DFT results

Within r2SCAN, Ni₂ZrMgSb₂ (I-42d) (calculated at 600 K) is found to have a 3rd-order/2nd-order force ratio in percent for thermal displacements with classical statistics of 19, a four-phonon percentage of the total scattering rate of heat-carrying phonons of 7 and a percentage contribution of tunneling to thermal conductivity of 7.

Within r2SCAN+rVV10, Ti₂PdS₆ (P-1) (calculated at 600 K) is found to have a 3rd-order/2nd-order force ratio in percent for thermal displacements with classical statistics of 24, a four-phonon percentage of the total scattering rate of heat-carrying phonons of 13 and a percentage contribution of tunneling to thermal conductivity of 7.

GaIrRuZr (F-43m) (calculated at 300 K) was studied in r2SCAN, where its 3rd-order/2nd-order force ratio in percent for thermal displacements with classical statistics equals 11, its four-phonon percentage of the total scattering rate of heat-carrying phonons equals 8 and its percentage contribution of tunneling to thermal conductivity equals 1.

Dy₂ZnS₂O₁₄Te₂ (P-1) (calculated at 300 K) was studied in r2SCAN, where its 3rd-order/2nd-order force ratio in percent for thermal displacements with classical statistics equals 14.

Within r2SCAN+U, AlMnF₅ (C2/c) (calculated at 300 K) is found to have a 3rd-order/2nd-order force ratio in percent for thermal displacements with classical statistics of 17, a four-phonon percentage of the total scattering rate of heat-carrying phonons of 25 and a percentage contribution of tunneling to thermal conductivity of 27.

Gd₂O₂Se (gadolinium oxyselenide) (P-3m1) (calculated at 600 K) was studied in r2SCAN, where its 3rd-order/2nd-order force ratio in percent for thermal displacements with classical statistics equals 21, its four-phonon percentage of the total scattering rate of heat-carrying phonons equals 10 and its percentage contribution of tunneling to thermal conductivity equals 3.

Within r2SCAN+U, WCoZn₂O₆ (R3) (calculated at 300 K) is found to have a 3rd-order/2nd-order force ratio in percent for thermal displacements with classical statistics of 17, a four-phonon percentage of the total scattering rate of heat-carrying phonons of 14 and a percentage contribution of tunneling to thermal conductivity of 20.

Within r2SCAN+rVV10, GaInZnTe₄ (I-4) (calculated at 600 K) is found to have a 3rd-order/2nd-order force ratio in percent for thermal displacements with classical statistics of 28, a four-phonon percentage of the total scattering rate of heat-carrying phonons of 15 and a percentage contribution of tunneling to thermal conductivity of 4.

Within r2SCAN, GaIrTiMg (F-43m) (calculated at 600 K) is found to have a 3rd-order/2nd-order force ratio in percent for thermal displacements with classical statistics of 18, a four-phonon percentage of the total scattering rate of heat-carrying phonons of 9 and a percentage contribution of tunneling to thermal conductivity of 6.

Within r2SCAN, RbNdP₄O₁₂ (rubidium neodymium tetraphosphate) (C2/c) (calculated at 600 K) is found to have a 3rd-order/2nd-order force ratio in percent for thermal displacements with classical statistics of 18, a four-phonon percentage of the total scattering rate of heat-carrying phonons of 30 and a percentage contribution of tunneling to thermal conductivity of 54.

Within r2SCAN, TiCr₃Mg₂S₈ (R-3m) (calculated at 300 K) is found to have a 3rd-order/2nd-order force ratio in percent for thermal displacements with classical statistics of 17, a four-phonon percentage of the total scattering rate of heat-carrying phonons of 4 and a percentage contribution of tunneling to thermal conductivity of 2.

Zn₂SiO₅ (Imm2) (calculated at 300 K) was studied in r2SCAN, where its 3rd-order/2nd-order force ratio in percent for thermal displacements with classical statistics equals 16, its four-phonon percentage of the total scattering rate of heat-carrying phonons equals 28 and its percentage contribution of tunneling to thermal conductivity equals 8.

Within r2SCAN+U, CaMn2SnO6 (R3) (at 300 K) is found to have a 3rd-order/2nd-order force ratio in percent for thermal displacements with classical statistics of 15, a four-phonon percentage of the total scattering rate of heat-carrying phonons of 5 and a percentage contribution of tunneling to thermal conductivity of 4.

Within r2SCAN, Ti₄C₃N (Pm-3m) (calculated at 600 K) is found to have a 3rd-order/2nd-order force ratio in percent for thermal displacements with classical statistics of 13, a four-phonon percentage of the total scattering rate of heat-carrying phonons of 6 and a percentage contribution of tunneling to thermal conductivity of 2.

Ba3MnTi2O9 (P63mc) (at 300 K) was studied in r2SCAN+U, where its 3rd-order/2nd-order force ratio in percent for thermal displacements with classical statistics equals 14, its four-phonon percentage of the total scattering rate of heat-carrying phonons equals 5 and its percentage contribution of tunneling to thermal conductivity equals 11.

Mn6SbO12 (R-3) (at 300 K) was studied in r2SCAN+U, where its 3rd-order/2nd-order force ratio in percent for thermal displacements with classical statistics equals 16, its four-phonon percentage of the total scattering rate of heat-carrying phonons equals 2 and its percentage contribution of tunneling to thermal conductivity equals 28.